DFT results

We ran the Boltzmann equation for a metal (on r²SCAN's electron-phonon coupling, with PBEsol's spin-orbit correction) on HfNi2ZnAl4 intermetallic (I4/mmm) and found that its electron mean free path λ at 300 K (r2SCAN, with any SOC correction) is 10.0 nm, its intrinsic (phonon-limited) resistivity ρ at 300 K is 14.50 μΩ cm, its ρ(300 K) for 8 nm × 8 nm wire (r2SCAN, SOC-corrected where applicable) is 22.5 μΩ cm, its electron transport relaxation time τtr at 300 K (Drude model, r2SCAN, incl. any SOC correction) is 16.3 fs, its ratio of worst-direction to best-direction resistivity in r2SCAN, after any SOC correction is 1.77 and its phonon-limited resistivity at 300 K along the most conductive direction (r2SCAN, with any spin-orbit correction) is 12.41 μΩ cm.
We ran r²SCAN+rVV10 on the nickel titanium telluride Ni2TiTe3 (P21/m) and found that its atomic volume is 23 Å3/atom.
We ran DFT (r2SCAN) on the aluminum tantalum niobium oxide Al7Ta16NbO48 (Fmmm) and found that its highest magnetic moment on any atom is 0.48 Bohr magnetons and its spontaneous magnetization is 0.06 T.
When ScMg2Rh intermetallic (Cmcm) is calculated with DFT (r2SCAN), the lightness in the CIE L*a*b* color space is 76, the CIELAB a* (+ red, − green) is 2, the b* value is 0.00 and the C* value in CIELAB color space is 2.
When ordered GaP0.6As0.2Sb0.2 (R3m) is calculated with GFN1-xTB (tight binding), the Hill-averaged shear modulus GH is 27.55 GPa, the VRH-averaged elastic modulus E is 72.17 GPa, the elastic stiffness constant C11 is 102.1 GPa, the elastic stiffness constant C12 is 49.52 GPa, the elastic stiffness constant C13 is 35.12 GPa and the elastic stiffness constant C33 is 125.3 GPa.
We ran r²SCAN+SOC on SrPtGe3 (I4mm) (remark: The undoped crystal's own electrons and holes change the coefficient by 10 μV/K or more up to 10²¹ per cm³ at 300 K, up to 10²¹ at 600 K and up to 10²¹ at 900 K, and the second set's often at heavier doping and lower temperature too. Those values, of which some even have their sign reversed, hang on the overlap, and on giving electrons and holes the same relaxation time. HSE06 gives these bands no gap) and found that its intrinsic a-axis conductivity per unit relaxation time (σa/τ) at T = 300 K is 460 ×10¹⁸ per Ω m s, its intrinsic a-axis conductivity per unit relaxation time (σa/τ) at T = 600 K is 460 ×10¹⁸ per Ω m s, its intrinsic a-axis conductivity per unit relaxation time (σa/τ) at T = 900 K is 470 ×10¹⁸ per Ω m s, its undoped electrical conductivity over relaxation time along the c axis at 300 K is 340 ×10¹⁸ per Ω m s, its undoped electrical conductivity over relaxation time along the c axis at 600 K is 340 ×10¹⁸ per Ω m s and its undoped electrical conductivity over relaxation time along the c axis at 900 K is 340 ×10¹⁸ per Ω m s.
When SrAg2GaAl intermetallic (Imm2) is calculated with DFT (PBEsol), the compression modulus is 64 GPa.
We ran r²SCAN+rVV10 on Rb3AuBi2 intermetallic (C2/c) and found that its energy above the hull (EAH) is 38 meV per atom, its cohesive energy per atom is 2.35 eV per atom, its mass per unit volume is 6.16 g/cm3 and its formation energy E_f calculated with spin–orbit coupling (SOC) is -0.432 eV per atom.
When ordered SnTe0.25S1.75 (P3m1) is calculated with rVV10, the lowest zone-centre optic mode frequency (negative when imaginary) is 60.50 cm⁻¹.
We ran DFT (r2SCAN) on ScZrMnCo3 intermetallic (R3m) and found that its D(EF) is 0.68 per eV per atom.
When hole carriers in yttrium tungsten boride Y3WB7 (Cmcm) is calculated with r²SCAN+SOC (remark: The undoped crystal's own electrons and holes change the coefficient by 10 μV/K or more up to 10²¹ per cm³ at 300 K, up to 10²¹ at 600 K and up to 10²¹ at 900 K, and the second set's often at heavier doping and lower temperature too. Those values, of which some even have their sign reversed, hang on the overlap, and on giving electrons and holes the same relaxation time. r2SCAN can close a real gap. HSE06 gives these bands no gap), the maximum PF/τ at 300 K is 12 ×10¹⁰ W/(m K² s), the maximum PF/τ at 600 K is 8.9 ×10¹⁰ W/(m K² s) and the maximum PF/τ at 900 K is 3.5 ×10¹⁰ W/(m K² s).
When Pr5Rh4Sn10 (P4/mbm) is calculated with DFT (r2SCAN), the electric field gradient Vzz at Rh is -3.19 ×10²¹ V/m² and the EFG asymmetry (Rh) is 0.80.
When CdSiAs2 (P-4m2) is calculated with r²SCAN+rVV10, the computed energy band gap is 0.0 eV. Measurements on CdSiAs2 (chalcopyrite, I-42d) find a band gap of 1.55 eV.
When Na6Tl3In intermetallic (P21/m) is calculated with DFT (r2SCAN), the atomic volume is 28 Å3/atom.
We ran TM on ordered Ta0.4Nb0.6 (Fmmm) and found that its heat of formation is 0.0 eV per atom.
When an oxygen atom occupying an arsenic lattice site in calcium aluminum arsenide Ca3Al2As4 (C2/c) (Wyckoff position 8f (0.15, 0.09, 0.94)) is calculated with r²SCAN with HSE06 band edges (remark: further charges may be stable), the PL band width W(300 K) for hole capture by the -1 state is 0.44 eV.
When antifluorite K2ReCl6 (Fm-3m) is calculated with r²SCAN+rVV10, the TMF is 35 K, the ΘCW is -106 K, the bandwidth of spin-wave excitations is 12 meV and the fastest spin-wave speed is 9.0 km/s. In the lab, it shows a Curie-Weiss temperature of -90 K (magnetic susceptibility).
When the strontium tin bismuth phosphide Sr2SnBiP (P21/m) is calculated with HSE06+SOC, the Seebeck coeff. (intrinsic, 3rd most conductive direction, 300 K) is -96 uV/K, the Seebeck coeff. (intrinsic, 3rd most conductive direction, 600 K) is -69 uV/K and the Seebeck coeff. (intrinsic, 3rd most conductive direction, 900 K) is -68 uV/K.
When Mo3Ag2OSe6 (P-62m) is calculated with DFT (r2SCAN), the electric field gradient Vzz at Ag is -13.3 ×10²¹ V/m², the EFG asymmetry (Ag) is 0.01, the electric field gradient Vzz at Mo is -4.72 ×10²¹ V/m², the EFG asymmetry (Mo) is 0.11, the Mo NQCC (absolute value) is 2.51 MHz and the highest ν_NQR(Mo) is 0.752 MHz.
When the monoclinic ZrTe3(10-1)/h-YInO3(11-20) interface is calculated with r²SCAN+rVV10, the shortest nearest-neighbor distance across the interface is 2.01 angstrom and the interfacial dipole energy is 0.56 eV.
When Ge on Ga's site next to Mg on Ga's site in wurtzite GaN (P63mc) is calculated with hybrid DFT (HSE06), the pair binding energy for Ge_Ga• + Mg_Ga′ -> (Ge_Ga–Mg_Ga)× (positive = bound) is 0.52 eV.
When MgCu2SiSe2S2 (Fmm2) is calculated with DFT (r2SCAN) (remark: signs depend on the cell's orientation), the clamped-ion electro-optic coefficient r51 is 0.36 pm/V, the clamped-ion electro-optic coefficient r42 is -0.57 pm/V, the clamped-ion electro-optic coefficient r33 is -0.72 pm/V, the clamped-ion electro-optic coefficient r23 is -0.61 pm/V and the clamped-ion electro-optic coefficient r13 is 0.40 pm/V.
When CaGeTe2 (Pm) is calculated with r²SCAN+rVV10, the C46 is 3.0 GPa.
When ScMg4Zn5 intermetallic (P4/mmm) is calculated with DFT (r2SCAN), the volume-specific absorption cross-section σ_abs/V of a small sphere in H₂O (400–700 nm) is 12 μm²/μm³ and the volume-specific absorption cross-section σ_abs/V of a small sphere in H₂O (700–1350 nm) is 2.1 μm²/μm³.
We ran r²SCAN+rVV10 on C2H8N5O3P (P21/c) and found that its heat of formation is -0.6 eV per atom.
When TaPt5Cu2 intermetallic (I4/mmm) is calculated with DFT (r2SCAN), the tantalum 5d density of states at the Fermi energy per eV per tantalum atom is 0.34, the platinum 5d density of states at the Fermi energy per eV per platinum atom is 0.32 and the copper 3d density of states at the Fermi energy per eV per copper atom is 0.17.
When palmierite-type Nb2Ba3O8 is calculated with r²SCANh, the magnetic moment is 0.0 Bohr magnetons per atom.
We ran DFT (PBEsol) on the cesium sodium telluride CsNaTe (P-6m2) and found that its lowest zone-centre optic mode frequency (negative when imaginary) is 47.13 cm⁻¹, its average lattice thermal conductivity at 300 K is 0.609 W/(m·K), its lattice thermal conductivity κ⊥ (normal to c) at 300 K is 0.636 W/(m·K), its lattice thermal conductivity κL along c at 300 K is 0.554 W/(m·K), its average lattice thermal conductivity of the isotopically pure crystal at 300 K is 0.610 W/(m·K) and its orientationally averaged electronic relative permittivity εr,∞ is 4.383.
We ran r²SCAN+U on ilmenite-type MnGeO3 and found that its energy above the hull (EAH) is 0.0 meV per atom and its mass per unit volume is 5.57 g/cm3. In the lab, MnGeO3 (orthopyroxene, Pbca) shows a density of 4.777 g/cm³ (calculated from lattice constants, X-ray diffraction).
When the iron tantalum niobium oxide FeTaNbO6 (Cm) is calculated with DFT (r2SCAN), the magnetic moment is 0.4 Bohr magnetons per atom.
When VFe2Ir intermetallic (P4/mmm) is calculated with DFT (r2SCAN), the absorptive part of the interband relative permittivity at 3 eV is 25 and the absorptive part of the interband relative permittivity at 5 eV is 7.7.
When SnScCuTe2Se (Cmcm) is calculated with DFT (r2SCAN), the atomic volume is 25 Å3/atom.